Computed values

r2SCAN+rVV10 gives a Pnma SrHfO3 (010)/Fm-3m Ir (100) stack (remark: an idealized interface; this method failed its lab check) an ion-clamped inverse interfacial capacitance Ci⁻¹ of -1.7 m²/F and a ΔEOT in the optical (ion-clamped) limit of -0.6 Å. r2SCAN+rVV10 predicts that a P6_3/m Si3N4 (10-10)/P-6m2 WC (10-11) stack (remark: an idealized interface; this method failed its lab check) has an ion-clamped inverse interfacial capacitance Ci⁻¹ of -1.1 m²/F and a ΔEOT in the optical (ion-clamped) limit of -0.4 Å.